## (1-10) triclinic Mn3 Na2 O7 surface [P-1]
r2SCAN results
E_surf: 0.7 J/m2

## monoclinic N6 Ti5 Zr1 [C2/m]
r2SCAN results
remark: metallic, and in good metals electrons carry most of the heat
B/G: 1.56
compressional wave velocity: 9.56 km s⁻¹
v_t: 5.62 km s⁻¹
average elastic wave velocity v_m: 6.22 km s⁻¹
Θ_D: 862 K
theoretical minimum κ_L: 2.5 W/mK

## orthorhombic Co1 Ge1 V1 [Pnma]
r2SCAN results
elastic shear modulus: 97.4 GPa
modulus of elasticity in tension: 244 GPa
Poisson coefficient: 0.25
mass density: 7.79 g cm⁻³
bulk modulus −V(∂P/∂V): 162 GPa
universal anisotropy index A^U: 0.18

## tetragonal Si3Ge (112) [diamond structure (110)]/monoclinic Cu2SnS3 (010) interface
r2SCAN+rVV10 with HSE06 band edges results
valence-band edge of Si3Ge above that of Cu2SnS3: 0.197 eV
conduction-band edge of Si3Ge above that of Cu2SnS3: 0.420 eV

## SrCuScSe2S [Cmcm]
HSE06 + spin-orbit coupling results
intrinsic conductivity normalised by the relaxation time τ at 900 K: 0.00026 ×10¹⁸ per Ω m s

## tetragonal Pd1 Sc1 Zr1 [P4mm]
r2SCAN results
width of the hyperbolic frequency range: 0.00 eV
mean ε2 over 800–2500 nm (interband only, no Drude term): 43

## monoclinic Cs1 Hf6 S32 Sc13 [P2/m]
r2SCAN+rVV10 results
cell volume per atom: 26 A^3/atom

## (110) cubic BAs surface [F-43m], 22.0 Å thick
HSE06@PBE results
VBM depth below vacuum: 5.4 eV

## cubic O1 Sc4 [Pm-3m]
r2SCAN results
λ at the reflectance dip: 390 nm
reflectance at the dip: 36 %

## tetragonal Al2 In1 Rh3 [P4/mmm]
r2SCAN results
Rh-4d N(E_F) per eV per Rh atom: 0.36
In-5s N(E_F) per eV per In atom: 0.013
In-5p N(E_F) per eV per In atom: 0.19
Al-3p N(E_F) per eV per Al atom: 0.13

## tetragonal Co1 Cr1 O6 Ru1 [P42nm]
r2SCAN+U results
m(Co): 0.03 μ_B
m(Cr): 1.94 μ_B
m(Ru): 0.48 μ_B

## kagome-staircase Ni3V2O8, Li_V, site fraction 1/4
r2SCAN results
substitution energy: 7.3 eV

## cubic Co3 S4 [Fd-3m], double counting: fixed, bands: r2scan, kelvin: 600
r2SCAN+DMFT at 600 K with a fixed double counting results
DMFT magnetic-ion character of the band-edge states (lesser of the two edge values, 0 if there is no gap or a broad band defines it): 0.00 %

## monoclinic As3 Bi1 La6 Te2 [C2/m]
r2SCAN+rVV10 results
La-5d N(E_F) per eV per La atom: 0.59
La-4f N(E_F) per eV per La atom: 0.083
Bi-6s N(E_F) per eV per Bi atom: 0.002
Bi-6p N(E_F) per eV per Bi atom: 0.11
As-4s N(E_F) per eV per As atom: 0.002
As-4p N(E_F) per eV per As atom: 0.061

## rhombohedral Ga1 Ge1 Te1 [R-3m]
an optimally tuned hybrid (PBE-based, with a spin-orbit correction) results
calculated smallest vertical gap minus fundamental gap at the optimally tuned hybrid level: 0.00 eV

## Fr4HfPo4 [I-42m]
r2SCAN+rVV10 results
⟨V_Bader⟩(Fr): 49.4 Å3
⟨V_Bader⟩(Hf): 18.4 Å3
⟨V_Bader⟩(Po): 66.2 Å3